DFT results

With DFT-r2SCAN, we obtain for V2Ru3Ir3 (space group P-6m2) a shear modulus μ of 173 GPa, a Young's modulus of 442 GPa, a Poisson's coefficient ν of 0.27, a volumetric mass density of 15 g/cm^3, a bulk modulus of elasticity of 324 GPa and an elastic anisotropy (universal index) of 0.05.
With r²SCAN and r²SCAN+rVV10, we obtain for ZnGaAlTe2Se2 (space group P1) (remark: signs depend on the cell's orientation) a lattice contribution to the linear electro-optic coefficient r63 of 0.18 pm/V, a lattice contribution to the linear electro-optic coefficient r52 of 0.18 pm/V, a lattice contribution to the linear electro-optic coefficient r41 of 0.22 pm/V, a lattice contribution to the linear electro-optic coefficient r11 of 0.26 pm/V, a lattice contribution to the linear electro-optic coefficient r43 of 0.09 pm/V and a lattice contribution to the linear electro-optic coefficient r22 of 0.10 pm/V.
Calculations on RbNaMgCl4 (space group P21/m) with r²SCAN+rVV10 yield a hole effective mass along [010] of 0.73 mₑ and a hole effective mass at 8 degrees from the direction perpendicular to the bc plane of 36 mₑ.
Calculations on SrAl2(P2O7)2 (space group P-1) with DFT-r2SCAN yield a Froehlich coupling parameter of the electron polaron of 3.75, an E_b (electron polaron) of 214 meV, an electron effective mass including polaronic renormalisation of 1.5 mₑ, a hole polaron coupling constant (Froehlich alpha) of 11.6 and an average longitudinal optical (LO) phonon energy of 54 meV.
Calculations on SrNiPdGa5 (space group Imm2) with DFT-r2SCAN yield a shear modulus μ of 43.6 GPa, a Young's modulus of 110 GPa, a Poisson's coefficient ν of 0.26, a volumetric mass density of 6.93 g/cm^3, a bulk modulus of elasticity of 77.4 GPa and an elastic anisotropy (universal index) of 0.19.
With r²SCAN+rVV10, we obtain for C28H22Cl2CuN6O2S2 (space group P-1) an electric field gradient V_zz at Cl of 13.9 ×10²¹ V/m², an EFG asymmetry parameter η at the Cl site of 0.20, a magnitude of the Cl quadrupole coupling constant of 27.4 MHz and a highest NQR transition frequency for Cl of 13.8 MHz.
With DFT-r2SCAN, we obtain for MgHfPt2 (space group Cmcm) a free-carrier plasma frequency of 5.79 eV, a Fermi-surface rms average of v_F of 6.78 ×10⁵ m/s, a figure of merit ρ_0λ of 10.5 ×10⁻¹⁶ Ω m², a lowest Drude plasma frequency of 5.69 eV, a maximum plasma frequency of 5.89 eV and a ρ × λ (best axis) of 10.2 ×10⁻¹⁶ Ω m².
With r²SCAN+rVV10, we obtain for SnAs4Se7 (space group P-3m1) (remark: has imaginary modes) a phonon ω_min (imaginary modes negative) of -67 cm^-1 and a frequency of the highest phonon mode of 245 cm^-1.
Calculations on PrY3V4O16 (space group C222) with DFT-r2SCAN yield a hole effective mass along [010] of 3.6 mₑ, an effective mass of holes in the c direction of 4.7 mₑ and a hole eff. mass (a direction) of 7.4 mₑ.
With DFT-r2SCAN, we obtain for MgBeZn2O4 (space group I-42m) (remark: without LO-TO splitting) an ω_max(Γ) of 655 cm^-1.
With DFT-r2SCAN, we obtain for SrCu8P4 (space group I4/m) a dip position in the reflection spectrum of 650 nm and a reflectivity at the dip of 38 %.
Calculations on MoCo5 (space group Cmmm) with DFT-HSE06 (remark: doubtful: it relaxed to a cell whose proportions differ from the given one's by over 8%) yield a density of states N(E) averaged over approximately E_F ± 0.2 eV of 0.455 states/eV per atom, a spin polarisation in the vicinity of the Fermi level of -26.64 % and a maximum spin magnetic moment on a single atom of 2.171 Bohr magnetons.